DFT results

With DFT (r2SCAN), we obtain for TeO$_3$ (R-3c) (at 6 GPa) a softest optical mode frequency at q = 0 (negative if unstable) of 232.4 cm^-1, a mean coefficient of linear thermal expansion at T = 300 K of 5.539 ppm/K, a linear thermal expansion coefficient perpendicular to the c axis at 300 K of 6.110 ppm/K, an α$_c$ at 300 K of 4.397 ppm/K, a Grüneisen parameter at 300 K of 0.867 and a C$_p$ at 300 K of 68.92 J/(mol K).
With PBEsol+DMFT, we obtain for Nb$_3$W$_3$Mo$_3$Mn$_2$Fe (Imm2) a γ of 40.04 mJ/(mol K²).
With DFT (r2SCAN), we obtain for YSc$_3$Zn$_8$ (P3m1) an energy above the ground-state hull of 47 meV/atom, an atomization energy per atom of 2.71 eV atom⁻¹, a total density of states (TDOS) at E$_F$ of 0.71 per eV per atom, a band value of the electronic specific heat coefficient of 20.2 mJ/(mol K²) and a mass density of 6.04 g/cm^3.
With DFT (r2SCAN), we obtain for GaAlAsBi (P3m1) a softest optical mode frequency at q = 0 (negative if unstable) of 48.74 cm^-1, a mean coefficient of linear thermal expansion at T = 300 K of 5.658 ppm/K, a linear thermal expansion coefficient perpendicular to the c axis at 300 K of 5.474 ppm/K, an α$_c$ at 300 K of 6.027 ppm/K, a Grüneisen parameter at 300 K of 0.666 and a C$_p$ at 300 K of 93.36 J/(mol K).
With PBEsol+DMFT, we obtain for HfTiFe$_2$Ir$_2$Ga$_2$ (P-4m2) a γ of 2.624 mJ/(mol K²).
Calculations on glassy B$_{0.44}$Ge$_{0.36}$Si$_{0.2}$O$_{1.78}$ with r²SCAN+rVV10 (remark: a learned potential made the glass) yield a phonon entropy at 300 K of 1.89 k_B per atom and an E$_{ZPE}$ of 105 meV/atom.
Calculations on Fe2CoB2 (P4/mbm) with r²SCAN, harmonic yield a first phonon band gap edge ratio from r2SCAN (upper/lower, 1 when there is no gap) of 1.48, a r2SCAN ZPE of 66.7 meV/atom and a r2SCAN vibrational entropy at 298 K of 86.5 J/(mol K).
With PBEsol+DMFT, we obtain for a (110) slab of Co$_4$Ni (roughly 8 Å in thickness, a {210} face of the cubic parent, outermost cobalt substituted with ruthenium) a γ of 64.10 mJ/(mol K²).
Calculations on TiFeIrZn (F-43m) with PBEsol+DMFT yield a γ of 26.392 mJ/(mol K²).
With DFT-PBEsol, we obtain for HfNiSi (Pnma) a softest optical mode frequency at q = 0 (negative if unstable) of 109.3 cm^-1, a mean coefficient of linear thermal expansion at T = 300 K of 7.933 ppm/K, a Grüneisen parameter at 300 K of 1.690, a C$_p$ at 300 K of 68.34 J/(mol K) and an entropy (298.15 K) of 82.89 J/(mol K).
With DFT (r2SCAN), we obtain for MoSI (F-43m) a constant-volume heat capacity at 50 K of 19.5 J/(mol K), a constant-volume heat capacity at 100 K of 39.6 J/(mol K), a constant-volume heat capacity at 200 K of 59.7 J/(mol K), a constant-volume heat capacity at 298 K of 66.9 J/(mol K), a constant-volume heat capacity at 600 K of 72.6 J/(mol K) and a constant-volume heat capacity at 1000 K of 74.1 J/(mol K).
Calculations on NiInBi (P6$_3$mc) with PBEsol+DMFT yield a γ of 4.578 mJ/(mol K²).
With r²SCAN+rVV10, we obtain for HgOsCl$_5$ (P-1) an energy above the ground-state hull of 72 meV/atom, an atomization energy per atom of 2.92 eV atom⁻¹, a total density of states (TDOS) at E$_F$ of 0.24 per eV per atom, a band value of the electronic specific heat coefficient of 3.85 mJ/(mol K²), a mass density of 5.32 g/cm^3 and a formation energy with SOC of -0.658 eV atom⁻¹.
Calculations on BaNb$_2$F$_{11}$ (Ibam) with DFT (r2SCAN) yield an energy above the ground-state hull of 51 meV/atom, an atomization energy per atom of 5.28 eV atom⁻¹, a total density of states (TDOS) at E$_F$ of 0.09 per eV per atom, a band value of the electronic specific heat coefficient of 2.9 mJ/(mol K²) and a mass density of 3.74 g/cm^3.
Calculations on Y$_2$NiAl$_4$Ge$_2$ (I4/mmm) with PBEsol+DMFT yield a γ of 8.685 mJ/(mol K²).
Calculations on Ba3Mn2S6 (I4/mmm) with r²SCAN+rVV10 yield an energy above the ground-state hull of 34 meV/atom, an atomization energy per atom of 4.69 eV atom⁻¹, a total density of states (TDOS) at E$_F$ of 0.31 per eV per atom, a band value of the electronic specific heat coefficient of 8.1 mJ/(mol K²) and a mass density of 4.29 g/cm^3.